DFT results

Task: estimate the HSE06 hybrid DFT result for C₁₁H₈BrN₃O (space group P1̄).
Answer: calculated minimum direct band gap 3.42 eV and calculated band gap with SOC 3.39 eV

Task: estimate the HSE06 hybrid DFT result for La4Si2O7S3 (space group I41/amd).
Answer: calculated minimum direct band gap 3.74 eV and calculated band gap with SOC 3.75 eV

Task: estimate the HSE06 hybrid DFT result for Tl2Ti2O5 (space group C2/m).
Answer: calculated minimum direct band gap 3.34 eV and calculated band gap with SOC 3.19 eV

Q: What does HSE06 hybrid DFT give for Ca₆PN₂Br₃ (space group C2/m)?
A: The calculated minimum direct band gap is 3.02 eV and the calculated band gap with SOC is 3.02 eV.

Q: What does HSE06 hybrid DFT give for K3Mg2USe6 (space group C2/m)?
A: The calculated minimum direct band gap is 2.28 eV.

Task: estimate the r2SCAN meta-GGA result for RaAl₂O(BO₃)₂ (space group R32).
Answer: calculated minimum direct band gap 4.92 eV and calculated band gap with SOC 4.92 eV

Q: What does CAM-B3LYP give for Ag₃CuS₂ (space group I4₁/amd) (structure from r2SCAN relaxation)?
A: The calculated minimum direct band gap is 3.52 eV.
As measured, Ag3CuS2 (I41/amd) has an optical gap of 1.05 eV (jalpaite, I41/amd, optical reflectance).

Q: What does HSE06 hybrid DFT give for Rb₃Sn₂Br₄Cl₃ (space group Imm2)?
A: The calculated minimum direct band gap is 2.20 eV, the calculated band gap with SOC is 1.99 eV and the calculated SOC-corrected minimum direct gap is 1.99 eV.

Q: What does HSE06 hybrid DFT give for Na₃LiMo₂O₈·6H₂O (space group R3c)?
A: The calculated minimum direct band gap is 6.26 eV and the calculated band gap with SOC is 6.25 eV.

Q: What does HSE06 hybrid DFT give for C₉H₁₀N₂O₄ (space group P1̄)?
A: The calculated minimum direct band gap is 2.99 eV and the calculated band gap with SOC is 2.99 eV.

Task: estimate the HSE06 hybrid DFT result for P₂H (space group C2/m).
Answer: calculated minimum direct band gap 2.50 eV and calculated band gap with SOC 2.33 eV

Task: estimate the HSE06 hybrid DFT result for RhBiP (space group P2₁/c).
Answer: calculated minimum direct band gap 0.20 eV, calculated band gap with SOC 0.13 eV and calculated SOC-corrected minimum direct gap 0.16 eV